| Crystal | Symmetry | Theory | Bulk over shear modulus | Longitudinal sound speed [km/s] | Transverse sound speed [km/s] | Mean sound speed [km/s] | Debye temperature [K] | Minimum lattice thermal conductivity [W/(m K)] |
|---|---|---|---|---|---|---|---|---|
| Ca5Al2Bi6 | No. 55 | r²SCAN+rVV10 | 1.64 | 3.32 | 1.92 | 2.14 | 204 | 0.41 |